crystal & symmetry & method & unit cell volume (6 atoms) [Å³] \\
\hline
MgSc3Ni2 & P4/mmm & PBEsol & 107.0 \\